First-principles data

TiCu2Al on GaAs(001) by r2SCAN meta-GGA -> interface energy 0.85 J/m²
(1 0 $\bar{1}$) Sr$_2$SnSbAs surface [P2$_1$/m], outermost layer As, subsurface Sr, from the bulk band edges by HSE06 hybrid DFT -> surface ionization energy 3.7 eV
Ni$_2$S$_3$ [R$\bar{3}$c] by r2SCAN meta-GGA -> interband ε2 (3 eV) 11, interband ε2 (5 eV) 3.0
La$_2$ZnPdO$_6$ [P2$_1$/c], La$_{\mathrm{Zn}}$ by DD-RSH-CAM (remark: further charges may be stable) -> transition level above valence band (+1/0) 2.79 eV, transition level below conduction band (+1/0) 0.87 eV
metanatrolite (Na$_2$Al$_2$Si$_3$O$_{10}$) [C2] by r2SCAN meta-GGA (remark: without LO-TO splitting) -> highest zone-center phonon frequency 1104 cm-1
CaIn$_3$Bi$_4$ [C2/m] by r2SCAN+rVV10 (remark: metallic, and in good metals electrons carry most of the heat) -> bulk over shear modulus 4.05, longitudinal sound speed 2.65 km/s, transverse sound speed 1.14 km/s, mean sound speed 1.29 km/s, Debye temperature 125 K, minimum lattice thermal conductivity 0.29 W/(m K)
Hg0.1875Mg0.8125S/In0.4375Al0.5625P on Ge(110) by HSE06+SOC (remark: this method failed a lab check: barrier for electrons) -> electron barrier from the first layer into the second 0.178 eV
Ba$_2$YPd$_4$Sn$_3$ [P$\bar{4}$m2] by r2SCAN meta-GGA -> states at the Fermi level per eV per atom of its element (Ba 5d) 0.55, states at the Fermi level per eV per atom of its element (Y 4d) 0.59, states at the Fermi level per eV per atom of its element (Pd 4d) 0.22, states at the Fermi level per eV per atom of its element (Sn 5s) 0.040, states at the Fermi level per eV per atom of its element (Sn 5p) 0.66
ordered In$_{0.5}$Ga$_{0.5}$As [P$\bar{4}$m2], V$_{\mathrm{Ga}}^{0}$, 32-atom simulation cell, with respect to the elemental phases by r2SCAN+SOC -> formation energy 3.6 eV
Hf$_4$AlSi [I422] by r2SCAN meta-GGA (remark: metallic, and in good metals electrons carry most of the heat) -> bulk over shear modulus 1.51, longitudinal sound speed 4.75 km/s, transverse sound speed 2.82 km/s, mean sound speed 3.12 km/s, Debye temperature 346 K, minimum lattice thermal conductivity 0.80 W/(m K)
AlNbIrTe$_5$ [P1] by r2SCAN+rVV10 -> formation energy -0.4 eV/atom
rhombohedral B$_6$O (0001) covered by cubic LaPt$_2$ (111) by r2SCAN+rVV10 (remark: this method failed a lab check: work of separation) -> work of separation 4.16 J/m²
Ba$_2$HfSe$_2$S$_2$ [I4/mmm], at a temperature of 300 K by r2SCAN+rVV10 -> frequency below which heat is carried (50%) 49 cm-1, frequency below which heat is carried (90%) 153 cm-1
double perovskite Ca2CoReO6 by r2SCAN meta-GGA -> energy above hull 0.0 meV/atom, cohesive energy 5.69 eV/atom, density 6.14 g/cm³, formation energy with spin-orbit coupling -2.338 eV/atom
InBi contact to ZnO (10$\bar{1}$0) by r2SCAN meta-GGA -> interface energy 0.81 J/m²
TmOsB2 [Pnma] by r2SCAN meta-GGA -> plasma frequency 1.94 eV, rms Fermi velocity 2.25 ×10⁵ m/s, resistivity times mean free path 31.8 ×10⁻¹⁶ Ω m², lowest plasma frequency 1.77 eV, highest plasma frequency 2.07 eV, resistivity times mean free path along best axis 29.0 ×10⁻¹⁶ Ω m²
CuAlBr$_4$ [P$\bar{4}$2c], valence-band holes by r2SCAN+SOC (remark: The holes are so heavy that they may hop rather than move in bands, which the calculation assumes) -> highest power factor over relaxation time (600 K) 7.7 ×10¹⁰ W/(m K² s), highest power factor over relaxation time (900 K) 7.3 ×10¹⁰ W/(m K² s)
cubic perovskite CaNbO$_3$ [Pm$\bar{3}$m] by MACE-MPA-0 (machine-learned potential) -> formation energy -2.8 eV/atom
(1 1 1) Bi$_4$V$_2$O$_{11}$ surface [Cm], outermost layer half a plane of O, subsurface Bi and Bi, from the bulk band edges by HSE06 hybrid DFT -> surface ionization energy 6.2 eV
Mg5Pt6Zn [Cmmm] by r2SCAN meta-GGA -> width of hyperbolic range 0.00 eV, mean interband ε2 from 800 to 2500 nm 16
Cs$_2$Lu$_7$CCl$_{18}$ [R$\bar{3}$] by r2SCAN+rVV10 -> net magnetic moment 0.0 μB/atom
HgZn$_2$Te$_3$ [Imm2] by HSE06 hybrid DFT -> formation energy -0.5 eV/atom
BaAuZn [Immm] by r2SCAN meta-GGA -> unscreened plasma energy of free electrons 4.25 eV, least unscreened plasma energy over polarisations 3.47 eV, lowest plasmon 7.56 eV, plasmonic quality −ε1/ε2 at 633 nm 0.74, sunlight absorbed by an opaque piece 36 %, daylight through a 10 nm film 42 %
Mg$_5$(BO$_3$)$_3$F [Pnma], N$_{\mathrm{O}}$, Wyckoff 8d, x = 0.05, y = 0.55, z = 0.74 by DD-RSH-CAM -> transition level above valence band (0/-1) 4.86 eV, transition level below conduction band (0/-1) 4.99 eV